First-principles data

We ran r2SCAN on V<sub>6</sub>IrRh [No. 200] and found that its conventional cell volume (8 atoms) is 107.6 Å³ and its volume per atom is 13.46 Å³.
When CaRuInGe2 [C2/m] is calculated with r2SCAN, the conventional cell volume (Z = 16) is 1691 Å³ and the volume per atom is 21.14 Å³.
When YRh<sub>2</sub>Sn [No. 139] is calculated with PET-MAD-S 1.6 (machine-learned potential) (remark: doubtful: it relaxed to a cell whose proportions differ from the given one's by over 8%), the conventional cell volume (Z = 2) is 144.5 Å³.
We ran HSE06 on Hf<sub>6</sub>Zn<sub>4</sub>InPb [No. 139] and found that its conventional cell volume (Z = 2) is 469.2 Å³ and its volume per atom is 19.55 Å³.